- Pd2Zn5 in P4/mbm: PBEsol volume of the conventional unit cell 205.4 Å³, number of atoms in the cell 14, volume per atom 14.67 Å³
- Ta5V3Mo4Os4 in P-43m: PBEsol volume of the conventional unit cell 242.5 Å³, number of formula units Z 1
- YLiO2 in P63/mmc: r2SCAN volume of the conventional unit cell 120.4 Å³, number of formula units Z 2
- Si in Ia-3: WC volume of the conventional unit cell (16 atoms) 289.1 Å³
- La3YSc4Pt8 in I4/mmm: r2SCAN volume of the conventional unit cell 657.6 Å³, number of formula units Z 2, volume per atom 20.55 Å³
- Sc3FeSi3 in C2/m: r2SCAN volume of the conventional unit cell (28 atoms) 473.2 Å³
- YAlF6 in Fm-3m: PBE0 volume of the conventional unit cell 503.0 Å³, number of atoms in the cell 32
- Sr4As2N in I4/mmm: r2SCAN+rVV10 volume of the conventional unit cell 389.1 Å³, number of atoms in the cell 14